a-Ni$_{54}$Zr$_{19}$Si$_{27}$ (at.%) was studied in r2SCAN (remark: a learned potential made the glass; this method failed its lab check), where its κ$_{tot}$(300 K) equals 4.26 W m-1 K-1, its κ$_{el}$(300 K) equals 3.59 W m-1 K-1 and its phononic thermal conductivity k$_{ph}$ at room temperature equals 0.67 W m-1 K-1.